First-principles data

| Crystal | Space group | Functional | Result |
|---|---|---|---|
| BaNi2Sn | R-3m | r2SCAN | plasma frequency 4.67 eV; rms Fermi velocity 5.21 ×10⁵ m/s; resistivity times mean free path 12.9 ×10⁻¹⁶ Ω m²; lowest plasma frequency 1.38 eV; highest plasma frequency 5.64 eV; resistivity times mean free path along best axis 8.94 ×10⁻¹⁶ Ω m² |
| CoNiZn2 | I4/mmm | r2SCAN | plasma frequency 3.87 eV; rms Fermi velocity 4.18 ×10⁵ m/s; resistivity times mean free path 15.1 ×10⁻¹⁶ Ω m²; lowest plasma frequency 3.37 eV; highest plasma frequency 4.09 eV; resistivity times mean free path along best axis 13.3 ×10⁻¹⁶ Ω m² |
| BiP2O7 | P21 | r2SCAN | plasma frequency 1.48 eV; rms Fermi velocity 2.12 ×10⁵ m/s; resistivity times mean free path 51.9 ×10⁻¹⁶ Ω m²; lowest plasma frequency 0.41 eV; highest plasma frequency 2.11 eV; resistivity times mean free path along best axis 26.8 ×10⁻¹⁶ Ω m² |
| NiPd6Cu | P4/mmm | r2SCAN | plasma frequency 5.77 eV; rms Fermi velocity 4.11 ×10⁵ m/s; lowest plasma frequency 5.56 eV; highest plasma frequency 5.88 eV |
| Mn4FeGe3 | P-31m | r2SCAN | plasma frequency 2.69 eV; rms Fermi velocity 3.16 ×10⁵ m/s; resistivity times mean free path 26.6 ×10⁻¹⁶ Ω m²; lowest plasma frequency 2.61 eV; highest plasma frequency 2.84 eV; resistivity times mean free path along best axis 23.1 ×10⁻¹⁶ Ω m² |
| La2Fe2Ni15 | R-3m | r2SCAN | plasma frequency 2.90 eV; rms Fermi velocity 2.12 ×10⁵ m/s; resistivity times mean free path 16.8 ×10⁻¹⁶ Ω m²; lowest plasma frequency 2.85 eV; highest plasma frequency 3.00 eV; resistivity times mean free path along best axis 14.4 ×10⁻¹⁶ Ω m² |
| Sc3ZrFe8 | R3m | r2SCAN | plasma frequency 3.08 eV; rms Fermi velocity 4.42 ×10⁵ m/s; resistivity times mean free path 24.7 ×10⁻¹⁶ Ω m²; lowest plasma frequency 2.97 eV; highest plasma frequency 3.13 eV; resistivity times mean free path along best axis 24.3 ×10⁻¹⁶ Ω m² |
| BaEuMgSb2 | Cmc21 | r²SCAN+rVV10 | plasma frequency 0.40 eV; rms Fermi velocity 1.59 ×10⁵ m/s; resistivity times mean free path 589 ×10⁻¹⁶ Ω m²; lowest plasma frequency 0.25 eV; highest plasma frequency 0.53 eV; resistivity times mean free path along best axis 404 ×10⁻¹⁶ Ω m² |
| Mg2Rh3Al | Cmmm | r2SCAN | plasma frequency 6.23 eV; rms Fermi velocity 7.68 ×10⁵ m/s; resistivity times mean free path 9.93 ×10⁻¹⁶ Ω m²; lowest plasma frequency 6.00 eV; highest plasma frequency 6.55 eV; resistivity times mean free path along best axis 8.81 ×10⁻¹⁶ Ω m² |
| Co2PdPt6 | C2/m | r2SCAN | plasma frequency 4.19 eV; rms Fermi velocity 3.31 ×10⁵ m/s; resistivity times mean free path 10.8 ×10⁻¹⁶ Ω m²; lowest plasma frequency 4.02 eV; highest plasma frequency 4.39 eV; resistivity times mean free path along best axis 9.66 ×10⁻¹⁶ Ω m² |
| Ba3Mg4Au4 | I-43m | r2SCAN | plasma frequency 3.56 eV; rms Fermi velocity 4.52 ×10⁵ m/s; resistivity times mean free path 19.5 ×10⁻¹⁶ Ω m² |
| YSc2CuAl3Ge2 | Amm2 | r2SCAN | plasma frequency 3.47 eV; rms Fermi velocity 4.52 ×10⁵ m/s; resistivity times mean free path 19.1 ×10⁻¹⁶ Ω m²; lowest plasma frequency 2.89 eV; highest plasma frequency 3.80 eV; resistivity times mean free path along best axis 16.4 ×10⁻¹⁶ Ω m² |